Computed values

Crystal & Space group & Method & ΔHf [eV/atom] \\
\hline
RbPdAuCl4 & P21/c & r²SCAN & -1.0 \\
RhAsO & P2_13, #198 & GGA-PBE & -0.8 \\
ScInAl2N4 & R3m & PET-OMat-S (machine-learned potential) & -0.9 \\
Ca2Bi & I4/mmm, #139 & GGA-PBEsol & -0.8 \\